| crystal | space group | theory | remark | direct optical absorption onset E_onset at 1 μm⁻¹ [eV] | calculated E_onset − Eg [eV] | direct optical absorption onset E_onset at 10 μm⁻¹ [eV] | α_direct at λ = 589 nm [per μm] | η_max of an ideal 0.5 μm thick solar cell (direct transitions only) [%] |
|---|---|---|---|---|---|---|---|---|
| K2SrBe2Cl8 | R-3m | r2SCAN shifted to the HSE06 gap | - | 6.61 | 0.14 | 7.68 | 0.00 | 0.0 |
| BaCu(SO4)2 | P-1 | r2SCAN shifted to the HSE06 gap | - | 4.16 | 0.06 | 5.25 | 0.00 | 0.0 |
| O4 Tl2 U1 | I4/mmm, #139 | r2SCAN shifted to the HSE06 gap with spin–orbit coupling | - | 3.54 | 0.88 | 4.23 | 0.00 | 1.2 |
| Ag1 Cl6 K3 Mn1 | R-3c, #167 | r2SCAN+U+rVV10 shifted to the HSE06 gap | - | 5.60 | 0.74 | 6.46 | 0.00 | 0.0 |
| C15H16BrNO4 | P21, #4 | r2SCAN+rVV10 shifted to the HSE06 gap | - | 4.97 | 0.10 | 5.11 | 0.00 | 0.0 |
| Ag1 Cl6 La1 Li2 | R3, #146 | r2SCAN shifted to the HSE06 gap | - | 5.57 | 0.21 | 5.68 | 0.00 | 0.0 |
| Cs1 Se2 Y1 | P63/mmc, #194 | r2SCAN+rVV10 shifted to the HSE06 gap | - | 3.48 | 0.79 | 3.60 | 0.00 | 1.0 |
| C14H8AuFeN7 | C2/m | r2SCAN+rVV10 shifted to the HSE06 gap | - | 2.95 | 0.10 | 3.04 | 0.00 | 5.0 |
| Ho1 Na1 O4 Si1 | Pnma, #62 | r2SCAN shifted to the HSE06 gap | 4f levels left out | 6.68 | 0.62 | 7.48 | 0.00 | 0.0 |
| C18H22N8O2S2 | P-1, #2 | r2SCAN+rVV10 shifted to the HSE06 gap | - | 4.29 | 0.10 | 4.30 | 0.00 | 0.0 |
| C8H4N2 | Pmn21 | r2SCAN+rVV10 shifted to the HSE06 gap | - | 4.41 | 0.12 | 4.42 | 0.00 | 0.0 |
| C7H10N6O8 | C2/c | r2SCAN+rVV10 shifted to the HSE06 gap | - | 5.24 | 0.27 | 6.06 | 0.00 | 0.0 |